First-principles data

formula  space group  case  method  remark  result
Rh₂Si  Pnma, No. 62  -  r2SCAN meta-GGA  -  rigidity modulus 81 GPa; Young's modulus 218 GPa
AcIr₃Ga₂  P6/mmm, No. 191  (20-21)-oriented surface  r2SCAN meta-GGA  -  surface energy 1.6 J/m²
CsRbGeI₄  I4mm, No. 107  -  r2SCAN+rVV10 shifted to the HSE06 gap  -  calculated energy difference ΔE (absorption onset minus band gap) 0.00 eV; direct optical absorption onset E_onset at 10 μm⁻¹ 1.74 eV; absorption coefficient at 589 nm from direct transitions 15 per μm; photovoltaic efficiency limit of a 0.5 μm film from direct optical transitions 33.3 %
Cs3Pm2ErTe6  C2/m  -  r2SCAN+rVV10 shifted to the HSE06 gap  -  n∞ 2.48; electronic part of the relative permittivity (εel) 6.14; optical constant n at 589 nm 2.79; double refraction at long wavelengths 0.123; Δn at 589 nm 0.238; direct optical absorption onset E_onset at 1 μm⁻¹ 2.69 eV
Ti₂MoRh  Pm-3m, No. 221  -  DFT (PBEsol)  -  V/N 15 A^3/atom
MnSc₂S₄  C2/m, No. 12  temperature: 300 K  r2SCAN meta-GGA  -  lattice thermal conductivity κL in the a direction 2.5 W/(m·K); κL along b 4.6 W/(m·K); κL along c 3.3 W/(m·K)
PrCoIn5  P4/mmm  -  r2SCAN meta-GGA  -  intraband plasma frequency 4.10 eV; RMS Fermi velocity 6.86 ×10⁵ m/s; ρ0 × λ 20.5 ×10⁻¹⁶ Ω m²; minimum unscreened plasma frequency 3.25 eV; maximum plasma frequency 4.47 eV; ρλ along the most favorable axis 17.5 ×10⁻¹⁶ Ω m²
MgAl₂SnO₆  P-3m1, No. 164  -  WC  -  calculated direct band gap 0.190 eV
RbSr₂F₆  Fmmm, No. 69  -  r2SCAN meta-GGA  -  V/N 18 A^3/atom
Cu₂SeTe  I-42d, No. 122  -  DFT (PBEsol)  -  ΔHf 0.0 eV atom⁻¹
Ti₁₂In₃Sn  Pmmm, No. 47  -  r2SCAN meta-GGA  -  on-site magnetic moment m_Sn -0.05 Bohr magnetons
AuCuGa₂TeSe₃  Cm, No. 8  -  r2SCAN meta-GGA  doubtful: the gap is so narrow that the bands may be inverted  mh* (harmonic average over directions) 0.836 m0
Ag₆SF₅  C2/m, No. 12  -  r2SCAN meta-GGA  -  ħω_p (intraband, unscreened) 1.65 eV; unscreened plasma energy (minimum over polarisation directions) 0.84 eV; first (lowest) plasmon energy 0.93 eV; width Δ(ħω) of the transparency band above the plasmon 0.11 eV; solar absorptance of an opaque sample 80 %; daylight transmission at 10 nm thickness 76 %
Ca2IrZn3  R-3m  193Ir Mössbauer spectrum  r2SCAN meta-GGA  -  Ir Mössbauer isomer shift with respect to iridium metal 0.14 mm/s
Sr4OBr6  P63mc  -  r2SCAN and r2SCAN+rVV10  -  no 1.817; index of refraction for c-polarized light 1.825
Cs2Cd2Se2S  C2/m  -  r2SCAN+rVV10  -  minimum Cd–S interatomic distance 2.47 Å; minimum Cd–Se interatomic distance 2.69 Å; minimum Cs–S interatomic distance 3.38 Å
Zr₃GeO₈  I-42m, No. 121  (0 0 1)-oriented surface  band alignment (HSE06, as a correction to r2SCAN)  -  E_CBM − E_CBM(GaAs) at the HSE06 level 1.00 eV; HSE06 valence band offset (hole barrier) from GaAs 3.41 eV; limiting band-offset barrier for carriers from GaAs at the most stable face (HSE06) 1.00 eV
GdNiO₃  R-3c, No. 167  155Gd Mössbauer spectrum  r2SCAN meta-GGA  -  isomer shift δ at the Gd site referred to a source embedded in SmPd₃ 0.58 mm/s; Gd quadrupole coupling constant 7.33 mm/s; Vzz(Gd) 16.7 ×10²¹ V/m²; asymmetry parameter of the electric field gradient at Gd 0.00
Ag₂RuO₄  C2/m, No. 12  -  r2SCAN meta-GGA  -  elastic tensor component C44 22.2 GPa; elastic tensor component C55 59.1 GPa; elastic tensor component C66 32.9 GPa; elastic tensor component C15 25.9 GPa; elastic tensor component C25 17.7 GPa; elastic tensor component C35 65.4 GPa
AgScCr2O8  I-4m2  -  HSE06 + SOC  -  Sa (undoped, 900 K) -615 μV K⁻¹; intrinsic c-axis thermopower at 900 K -585 μV K⁻¹
YNiO(PO₄)  P2₁/c, No. 14  -  r2SCAN+U+rVV10  -  ρ_calc 4.43 g/cm3
CdAlIO6  P-31c  at 600 K  r2SCAN meta-GGA  -  median mean free path Λ of thermal energy carriers 15 nm; median heat-carrier speed 3.0 km s⁻¹; median τph (heat carriers) 4.7 ps
MoRu₂Ni₂  I4mm, No. 107  -  DFT (PBEsol)  without LO-TO splitting  maximum zone-center phonon frequency (no LO-TO splitting) 254 1/cm
Na₂MgSe₂  Ibam, No. 72  -  r2SCAN+rVV10 shifted to the HSE06 gap  -  n∞ 2.04; electronic part of the relative permittivity (εel) 4.15; optical constant n at 589 nm 2.13; double refraction at long wavelengths 0.058; Δn at 589 nm 0.072; Abbe's number 14